Calculated properties

r²SCAN predicts that monoclinic CN2Pm2S2 (C2/m, no. 12) has an electron density of states mass of 3.2 m_e, an effective density of conduction states at 300 K of 1.5e+20 per cm³, a distance to the next conduction band of 0.62 eV, a hole mass of 1.5 m_e, a hole density of states mass of 4.0 m_e and an effective density of valence states at 300 K of 2e+20 per cm³. r²SCAN predicts that tetragonal NbRu3V2 (P4/mmm, no. 123) has an absorption of a small sphere in water (400 to 700 nm) of 6.4 μm²/μm³ and an absorption of a small sphere in water (700 to 1350 nm) of 3.1 μm²/μm³. WC predicts that hexagonal titanium dioxide (P63/mmc, no. 194) has a calculated band gap of 3.38 eV. In experiments on TiO2 (phase not stated), the band gap is 3.0 eV (bulk). r2SCAN+rVV10 with HSE06 band edges predicts that bismuth vanadate (010) [Pbcn] on top of BaMg2Sb2(0001) [P-3m1] has a valence offset (film less substrate) of -3.11 eV.